ZnIrHfMg (space group F-43m, No. 216) by r2SCAN => volume of the unit cell (16 atoms) 264.0 Å³
Cu2MnI4 (space group I-42m) by r2SCAN => volume of the unit cell 450.9 Å³, number of formula units Z 2, volume per atom 32.21 Å³
MgSe2 (space group C2/m) by r2SCAN (remark: doubtful: it relaxed to a cell whose proportions differ from the given one's by over 8%) => volume of the unit cell 148.9 Å³, number of formula units Z 2
Sn2Ag2Mg2Sr (space group R-3m, No. 166) by r2SCAN => volume of the unit cell (hexagonal axes) 511.1 Å³, number of atoms in the cell 21, volume per atom 24.34 Å³
Bi3AlIn2 (space group P3m1, No. 156) by LDA => volume of the unit cell (6 atoms) 207.7 Å³
C4H21NO6 (space group P21/m) by r2SCAN+D4 => volume of the unit cell 490.1 Å³, number of formula units Z 2
Ag2S2O5 (space group Imm2, No. 44) by r2SCAN+rVV10 => volume of the unit cell 252.7 Å³, number of formula units Z 2
ScFeLi2O4 (space group Imma, No. 74) by r2SCAN+U => volume of the unit cell 308.8 Å³, number of formula units Z 4
indium oxybromide (InOBr) (space group Fddd, No. 70) by PBE => volume of the unit cell (Z = 16) 906.5 Å³, volume per atom 18.89 Å³
La2MgIrO6 (space group P21/c) by r2SCAN => volume of the unit cell (20 atoms) 248.6 Å³
In3Au (space group Pmm2, No. 25) by LDA => volume of the unit cell (Z = 1) 86.91 Å³
HgCd2Te3 (space group C222, No. 21) by PET-OMAD-S (machine-learned potential) => volume of the unit cell (Z = 4) 825.2 Å³
CaNi3B (space group P4mm) by optPBE-vdW => volume of the unit cell 64.55 Å³, number of atoms in the cell 5
Pd6NbCa (space group Fm-3m, No. 225) by r2SCAN => volume of the unit cell 507.8 Å³, number of atoms in the cell 32
SnAl3Ca2 (space group Cm, No. 8) by r2SCAN => volume of the unit cell 285.4 Å³, number of atoms in the cell 12
BeCd2S3 (space group I-4m2) by PET-OMAD-S (machine-learned potential) => volume of the unit cell (Z = 2) 248.7 Å³
LuMoN3 (space group Ama2) by WC => volume of the unit cell (Z = 4) 278.6 Å³
InBiS3 (space group P21/m, No. 11) by PET-OMat-S (machine-learned potential) => volume of the unit cell 265.0 Å³, number of atoms in the cell 10
GaAl3Sb4 (space group Cc) by SevenNet-l3i5 (machine-learned potential) => volume of the unit cell (32 atoms) 963.9 Å³
palladium (Pd) by PBEsol => volume of the unit cell (4 atoms) 58.36 Å³
NbZrSe (space group P4/nmm, No. 129) by r2SCAN+rVV10 => volume of the unit cell (Z = 2) 120.8 Å³
Pb3Hg3S2Se4 (space group P-3m1) by PET-OMat-S (machine-learned potential) => volume of the unit cell (12 atoms) 315.2 Å³
CaSr3S2Cl4 (space group Pm, No. 6) by PET-OMat-S+D3(BJ) (machine-learned potential) => volume of the unit cell 282.6 Å³, number of atoms in the cell 10
Y3CaSb4 (space group P2/c, No. 13) by r2SCAN+rVV10 => volume of the unit cell (16 atoms) 482.1 Å³
CrWPN (space group P3m1, No. 156) by PBE (remark: doubtful) => volume of the unit cell 90.45 Å³, number of atoms in the cell 8
GaVTiN (space group P63mc, No. 186) by r2SCAN => volume of the unit cell 98.32 Å³, number of atoms in the cell 8
RhSr2 (space group Fm-3m, No. 225) by r2SCAN+D3(BJ) => volume of the unit cell (Z = 4) 377.9 Å³
Hg2MgPAs (space group P3m1, No. 156) by LDA => volume of the unit cell 103.8 Å³, number of formula units Z 1
RbSbSe2 (space group P21/c, No. 14) by r2SCAN+rVV10 => volume of the unit cell 525.6 Å³, number of atoms in the cell 16
Ti2ZrN3 (space group C2/m, No. 12) by CHGNet 0.3.0 (machine-learned potential) => volume of the unit cell 252.5 Å³, number of formula units Z 4
MoWSe4 (space group P-6m2, No. 187) by optB88-vdW => volume of the unit cell 126.7 Å³, number of formula units Z 1
InAl2B2As5 (space group Cm) by r2SCAN => volume of the unit cell 396.2 Å³, number of formula units Z 2